First-principles data

[r2SCAN+U ΔSCF, scaled to measurement] LaYSiO4(CN2) (space group #14): predicted lowest Ce³⁺ 4f → 5d excitation energy = 3.53 eV
[r2SCAN+U ΔSCF, scaled to measurement] Rb2SrHfO4 (space group #13): predicted lowest Ce³⁺ 4f → 5d excitation energy = 2.36 eV